Simulation summary

r2SCAN predicts that AuSr5Zn4 (space group P4/mmm) has a Fermi-level DOS projected onto Sr 4d orbitals (per eV per Sr atom) of 0.82, a Fermi-level DOS projected onto Au 5d orbitals (per eV per Au atom) of 0.048 and a Fermi-level DOS projected onto Zn 3d orbitals (per eV per Zn atom) of 0.005. HSE06 with spin–orbit coupling gives electrons in Na4OBr2 (space group I4/mmm) a maximum S²σ/τ at 300 K of 2.4 ×10¹⁰ W/(m K² s), a maximum S²σ/τ at 600 K of 6.6 ×10¹⁰ W/(m K² s) and a maximum S²σ/τ at 900 K of 12 ×10¹⁰ W/(m K² s). r2SCAN gives Ag6AuGa (space group P4/mmm) a maximum ρλ over the transport axes of 12.9 ×10⁻¹⁶ Ω m². r2SCAN predicts that NbMo2 (space group Fd-3m) (remark: doubtful: two programs disagree under PBEsol) has an electron-phonon coupling strength λ of 1.950. r2SCAN+rVV10 gives C13H9BrO (space group P-1) a calculated lowest direct bandgap of 3.10 eV. r2SCAN gives ZrTi2Cu (space group P4/mmm) a L* of 81, an a* (CIELAB colour) of -1, a b* value of 2 and a CIELAB chroma C* of 2. r2SCAN+rVV10 gives Mn2RhTe6 (space group P-31m) a Drude plasma frequency of 2.63 eV, a v_F,rms of 5.24 ×10⁵ m/s, a ρ·λ of 39.6 ×10⁻¹⁶ Ω m², a lowest plasma frequency ω_p of 2.33 eV, a maximum plasma frequency of 2.77 eV and a product of bulk resistivity and mean free path (ρ_0λ) along the optimal axis of 36.5 ×10⁻¹⁶ Ω m². r2SCAN predicts that AmBiO7Ru2 (space group Imma) has an average volume per atom of 12.5 A^3/atom. r2SCAN gives ZrTiInN (space group P-3m1) a g(E_F) of 0.43 per eV per atom. r2SCAN with spin–orbit coupling gives As3Ge2PZn2 (space group C2) (remark: The undoped crystal's own electrons and holes change the coefficient by 10 μV/K or more up to 10¹⁸ per cm³ at 900 K, and the second set's often at heavier doping and lower temperature too. Those values hang on the gap, and on giving electrons and holes the same relaxation time. r2SCAN usually makes a gap too narrow. HSE06 gives these bands a gap of 1.30 eV) an undoped electrical conductivity over relaxation time along the best-conducting direction at 600 K of 0.00079 ×10¹⁸ per Ω m s, an undoped electrical conductivity over relaxation time along the best-conducting direction at 900 K of 0.031 ×10¹⁸ per Ω m s, a σ_2/τ (undoped, 600 K) of 0.00074 ×10¹⁸ per Ω m s, a σ_2/τ (undoped, 900 K) of 0.030 ×10¹⁸ per Ω m s, an undoped electrical conductivity normalised by relaxation time τ (third principal axis, 600 K) of 0.00074 ×10¹⁸ per Ω m s and an undoped electrical conductivity normalised by relaxation time τ (third principal axis, 900 K) of 0.030 ×10¹⁸ per Ω m s. GW (G₀W₀@r2SCAN) gives AuCuF5 (space group P-1) a Z(VBM) of 0.57 and a CBM quasiparticle weight Z of 0.64. r2SCAN predicts that CrSb2Sc6 (space group P-62m) has a saturation magnetic polarisation J_s of 0.054 T and a spin polarization P at the Fermi energy of 41 %. PBEsol gives GeSi (space group R-3m) ((0001) biaxial strain, ε = +0.75%) a strain energy of 1.431 meV/atom and an average in-plane normal stress (+ tensile, − compressive) of 1.419 GPa. r2SCAN gives Al5HfSc4 (space group P4/mmm) an average Sc Bader charge of 1.24 e, an average Hf Bader charge of 0.65 e and an average Al Bader charge of -1.12 e. r2SCAN+rVV10 gives C10H15NO3 (space group P21) a m* of holes at 15° from the c-axis of 7.4 m_e, a b-axis hole effective mass of 10 m_e and a m_h* (15° from a*) of 16 m_e. HSE06 predicts that Se substituting for Si at the MoSi2(001)/Si(110) interface (1.59×10¹⁴ atoms/cm²) (remark: an idealized interface; the same calculation in r2SCAN failed its lab check) has an n-type SBH of 0.58 eV and a Schottky barrier height to p-type material, φ_Bp of 0.57 eV.